Computed values

Calculations on Al<sub>2</sub>Te<sub>2</sub>Se (Imm2) with r2SCAN+rVV10 yield an Al root mean square displacement (1D RMSD) at 0 K of 0.055 Å, a Te root mean square displacement (1D RMSD) at 0 K of 0.041 Å and a Se root mean square displacement (1D RMSD) at 0 K of 0.050 Å.